{"compound": "Ba2ReH7", "space_group": "Cm", "system": "+1.6% biaxial strain in the (001) plane, other dimensions held", "method": "HISS+SOC", "computed band gap E_g [eV]": 2.64}
{"compound": "TiVO4", "space_group": "P21/c", "method": "HSE06 hybrid DFT", "computed band gap E_g [eV]": 2.29}